Electron carriers in MgS₃Zn₂ (space group Cmc2₁) was studied in HSE06 + SOC, where its peak relaxation-time-normalized power factor at 300 K equals 1.9 ×10¹⁰ W/(m K² s), its peak relaxation-time-normalized power factor at 600 K equals 5.4 ×10¹⁰ W/(m K² s) and its peak relaxation-time-normalized power factor at 900 K equals 9.6 ×10¹⁰ W/(m K² s).

BiCl₆Tm (space group C2) was studied in r2SCAN+rVV10, where its valence-band hole effective mass at an angle of 13° to the reciprocal axis a* equals 2.1 m0, its effective hole mass along a direction tilted 13° from the c axis equals 4.1 m0 and its mh* along b equals 5.3 m0.